{"formula": "Pu₃Pd₄", "sg": "R-3, no. 148", "xc": "DFT (r2SCAN)", "crystal binding energy relative to isolated atoms [eV/atom]": 4.38, "electronic DOS g(E_F) [per eV per atom]": 0.80, "bare Sommerfeld coefficient [mJ/(mol K²)]": 13.30, "density ρ [g/cm3]": 12.76, "formation energy with SOC [eV/atom]": -0.644}
{"formula": "LiEuBi", "sg": "Pnma, no. 62", "xc": "r²SCAN+rVV10", "formation energy relative to the convex hull [meV per atom]": 0.0, "crystal binding energy relative to isolated atoms [eV/atom]": 3.16, "electronic DOS g(E_F) [per eV per atom]": 0.11, "bare Sommerfeld coefficient [mJ/(mol K²)]": 0.75, "density ρ [g/cm3]": 7.53, "formation energy with SOC [eV/atom]": -0.953}
{"formula": "Sr₂Au₄Ga₃Al", "sg": "P-4m2, no. 115", "xc": "DFT (r2SCAN)", "formation energy relative to the convex hull [meV per atom]": 4, "crystal binding energy relative to isolated atoms [eV/atom]": 3.59, "electronic DOS g(E_F) [per eV per atom]": 0.41, "bare Sommerfeld coefficient [mJ/(mol K²)]": 9.6, "density ρ [g/cm3]": 9.34, "formation energy with SOC [eV/atom]": -0.675}
{"formula": "Na4HgAs2", "sg": "R-3m", "xc": "r²SCAN+rVV10", "S_vib at 50 K [J/(mol K)]": 46.2, "S_vib at 100 K [J/(mol K)]": 116.9, "S_vib at 200 K [J/(mol K)]": 219.1, "S_vib at 298 K [J/(mol K)]": 284.9, "S_vib at 600 K [J/(mol K)]": 403.9, "S_vib at 1000 K [J/(mol K)]": 492.8}
{"formula": "Fe4Pt5Ga", "sg": "P4/mmm", "xc": "DFT (r2SCAN)", "formation energy relative to the convex hull [meV per atom]": 30, "crystal binding energy relative to isolated atoms [eV/atom]": 5.37, "electronic DOS g(E_F) [per eV per atom]": 0.51, "bare Sommerfeld coefficient [mJ/(mol K²)]": 12.0, "density ρ [g/cm3]": 14.99, "formation energy with SOC [eV/atom]": -0.366}
{"formula": "Nb₂Ru₃Al", "sg": "Cmmm, no. 65", "xc": "DFT (r2SCAN)", "formation energy relative to the convex hull [meV per atom]": 86, "crystal binding energy relative to isolated atoms [eV/atom]": 6.41, "electronic DOS g(E_F) [per eV per atom]": 0.51, "bare Sommerfeld coefficient [mJ/(mol K²)]": 7.14, "density ρ [g/cm3]": 9.55}
{"formula": "Mo3Co3Cu", "sg": "R3m", "case": "at 12 GPa", "xc": "PBEsol+DMFT", "Sommerfeld constant [mJ/(mol K²)]": 26.166}
{"formula": "In₃TiSn₂O₆", "sg": "C2/c, no. 15", "xc": "PBEsol+DMFT", "Sommerfeld constant [mJ/(mol K²)]": 14.77}
{"formula": "BaGa2O4", "sg": "Ama2", "xc": "DFT (r2SCAN)", "S_vib at 50 K [J/(mol K)]": 19.6, "S_vib at 100 K [J/(mol K)]": 55.3, "S_vib at 200 K [J/(mol K)]": 118.3, "S_vib at 298 K [J/(mol K)]": 168.7, "S_vib at 600 K [J/(mol K)]": 274.4, "S_vib at 1000 K [J/(mol K)]": 359.1}
{"formula": "Ba₃Ga₂Si₄", "sg": "C2/m, no. 12", "xc": "DFT (r2SCAN)", "formation energy relative to the convex hull [meV per atom]": 10, "crystal binding energy relative to isolated atoms [eV/atom]": 3.90, "electronic DOS g(E_F) [per eV per atom]": 0.38, "bare Sommerfeld coefficient [mJ/(mol K²)]": 8.10, "density ρ [g/cm3]": 4.69}
{"formula": "LiTlOs₂O₈", "sg": "C2/m, no. 12", "xc": "DFT (r2SCAN)", "formation energy relative to the convex hull [meV per atom]": 47, "crystal binding energy relative to isolated atoms [eV/atom]": 4.72, "electronic DOS g(E_F) [per eV per atom]": 0.05, "bare Sommerfeld coefficient [mJ/(mol K²)]": 1.4, "density ρ [g/cm3]": 6.08, "formation energy with SOC [eV/atom]": -1.154}
{"formula": "La₁₀Sn₃Sb₃", "sg": "P-62m, no. 189", "xc": "DFT (r2SCAN)", "formation energy relative to the convex hull [meV per atom]": 8, "crystal binding energy relative to isolated atoms [eV/atom]": 4.55, "electronic DOS g(E_F) [per eV per atom]": 0.63, "bare Sommerfeld coefficient [mJ/(mol K²)]": 23.8, "density ρ [g/cm3]": 6.44, "formation energy with SOC [eV/atom]": -1.011}
{"formula": "LiNiTc₂O₈", "sg": "P-3m1, no. 164", "xc": "r²SCAN+U", "formation energy relative to the convex hull [meV per atom]": 115, "electronic DOS g(E_F) [per eV per atom]": 0.49, "bare Sommerfeld coefficient [mJ/(mol K²)]": 13.8, "density ρ [g/cm3]": 4.25}
{"formula": "Fe₂VGa", "sg": "Fm-3m, no. 225", "xc": "DFT (r2SCAN)", "formation energy relative to the convex hull [meV per atom]": 16, "crystal binding energy relative to isolated atoms [eV/atom]": 4.37, "electronic DOS g(E_F) [per eV per atom]": 0.35, "bare Sommerfeld coefficient [mJ/(mol K²)]": 3.28, "density ρ [g/cm3]": 7.93}
{"formula": "CrPdAs", "sg": "P-62m, no. 189", "xc": "DFT (r2SCAN)", "formation energy relative to the convex hull [meV per atom]": 63, "crystal binding energy relative to isolated atoms [eV/atom]": 3.78, "electronic DOS g(E_F) [per eV per atom]": 0.13, "bare Sommerfeld coefficient [mJ/(mol K²)]": 0.90, "density ρ [g/cm3]": 8.29}
{"formula": "CaIn₂O₄", "sg": "Pnma, no. 62", "xc": "DFT (r2SCAN)", "S_vib at 50 K [J/(mol K)]": 8.4, "S_vib at 100 K [J/(mol K)]": 35.0, "S_vib at 200 K [J/(mol K)]": 96.6, "S_vib at 298 K [J/(mol K)]": 149.1, "S_vib at 600 K [J/(mol K)]": 257.6, "S_vib at 1000 K [J/(mol K)]": 343.7}
{"formula": "CsK₂Ag₃Bi₂", "sg": "R-3m, no. 166", "xc": "r²SCAN+rVV10", "S_vib at 50 K [J/(mol K)]": 101.6, "S_vib at 100 K [J/(mol K)]": 209.6, "S_vib at 200 K [J/(mol K)]": 338.4, "S_vib at 298 K [J/(mol K)]": 416.0, "S_vib at 600 K [J/(mol K)]": 554.4, "S_vib at 1000 K [J/(mol K)]": 656.0}
{"formula": "La4In3Si", "sg": "Pmm2", "xc": "DFT (r2SCAN)", "formation energy relative to the convex hull [meV per atom]": 34, "crystal binding energy relative to isolated atoms [eV/atom]": 4.11, "electronic DOS g(E_F) [per eV per atom]": 0.51, "bare Sommerfeld coefficient [mJ/(mol K²)]": 9.52, "density ρ [g/cm3]": 6.13}
{"formula": "Ni₂FeSbO₆", "sg": "R3, no. 146", "xc": "r²SCAN+U", "constant-volume heat capacity (Cv, 50 K) [J/(mol K)]": 16, "constant-volume heat capacity (Cv, 100 K) [J/(mol K)]": 64, "constant-volume heat capacity (Cv, 200 K) [J/(mol K)]": 145, "constant-volume heat capacity (Cv, 298 K) [J/(mol K)]": 188, "constant-volume heat capacity (Cv, 600 K) [J/(mol K)]": 231, "constant-volume heat capacity (Cv, 1000 K) [J/(mol K)]": 242}
{"formula": "Sc₂IrO₆", "sg": "P4₂/mnm, no. 136", "xc": "DFT (r2SCAN)", "mean atomic volume V_at (T = 300 K) [Å^3/atom]": 11.77, "theoretical density at a temperature of 300 K [g/cm3]": 5.93, "static bulk modulus B_0 [GPa]": 194, "inverse compressibility at 0 K [GPa]": 189, "inverse compressibility at 300 K [GPa]": 188, "isobaric heat capacity at 300 K [J/(mol K)]": 171.0}
{"formula": "VRhPt", "sg": "C2/m, no. 12", "xc": "DFT (r2SCAN)", "formation energy relative to the convex hull [meV per atom]": 26, "crystal binding energy relative to isolated atoms [eV/atom]": 5.78, "electronic DOS g(E_F) [per eV per atom]": 0.57, "bare Sommerfeld coefficient [mJ/(mol K²)]": 4.02, "density ρ [g/cm3]": 13.7, "formation energy with SOC [eV/atom]": -0.513}
{"formula": "murchisite (Cr₅S₆)", "sg": "P-31c, no. 163", "expt.": "density 4.26 g/cm³ (trigonal)", "xc": "DFT (r2SCAN)", "formation energy relative to the convex hull [meV per atom]": 0.0, "crystal binding energy relative to isolated atoms [eV/atom]": 4.17, "electronic DOS g(E_F) [per eV per atom]": 0.49, "bare Sommerfeld coefficient [mJ/(mol K²)]": 12.6, "density ρ [g/cm3]": 4.11}
{"formula": "Be5Sc", "sg": "P6/mmm", "xc": "DFT (r2SCAN)", "entropy (298.15 K) [J/(mol K)]": 74.28}
{"formula": "SrPdPtAs₂", "sg": "P2₁/c, no. 14", "xc": "r²SCAN+rVV10, harmonic, at constant volume", "lattice specific heat at 298 K in the harmonic approximation (r2SCAN) [J/(mol K)]": 120.5}
{"formula": "Rb₂PuTa₂O₇", "sg": "I4/mmm, no. 139", "xc": "r²SCAN+U", "formation energy relative to the convex hull [meV per atom]": 19, "electronic DOS g(E_F) [per eV per atom]": 0.34, "bare Sommerfeld coefficient [mJ/(mol K²)]": 9.7, "density ρ [g/cm3]": 8.17, "N(E_F) including spin-orbit coupling [per eV per atom]": 0.35}
{"formula": "SrCo₂Pb₂", "sg": "I4/mmm, no. 139", "xc": "PBEsol+DMFT", "Sommerfeld constant [mJ/(mol K²)]": 11.230}
{"formula": "VWRu (100)", "sg": "P4/nmm, no. 129", "case": "4.5 Å thick layer", "xc": "PBEsol+DMFT", "Sommerfeld constant [mJ/(mol K²)]": 9.537}
{"formula": "BaCoCuP₂", "sg": "I-4m2, no. 119", "xc": "PBEsol+DMFT", "Sommerfeld constant [mJ/(mol K²)]": 11.285}
{"formula": "YScFe2CGe2", "sg": "Cm", "case": "(010) surface, 5.8 Å film", "xc": "PBEsol+DMFT", "Sommerfeld constant [mJ/(mol K²)]": 25.039}
{"formula": "Ca3SbCl3", "sg": "Pm-3m", "xc": "r²SCAN, harmonic", "r2SCAN ratio of the top to the bottom of the first phonon gap (1 if gapless)": 1.23, "r2SCAN-calculated energy of zero-point motion [meV per atom]": 23.6, "entropy of lattice vibrations at 298 K at the r2SCAN level [J/(mol K)]": 285.6}
{"formula": "ScZr₃C", "sg": "Pm-3m, no. 221", "xc": "PET-OMAD-S (machine-learned potential)", "lowest q = 0 optical phonon frequency ν_opt (minus sign if imaginary) [1/cm]": 157.1, "directionally averaged linear coefficient of thermal expansion (CTE) at 300 K [×10⁻⁶ K⁻¹]": 6.792, "Grüneisen parameter at 300 K": 1.199, "C_p at 300 K [J/(mol K)]": 111.75, "entropy (298.15 K) [J/(mol K)]": 149.20}
{"formula": "CaEu₂Po₃", "sg": "P-3m1, no. 164", "xc": "r²SCAN+rVV10", "formation energy relative to the convex hull [meV per atom]": 4, "crystal binding energy relative to isolated atoms [eV/atom]": 4.05, "electronic DOS g(E_F) [per eV per atom]": 0.07, "bare Sommerfeld coefficient [mJ/(mol K²)]": 1.08, "density ρ [g/cm3]": 7.42, "formation energy with SOC [eV/atom]": -1.549}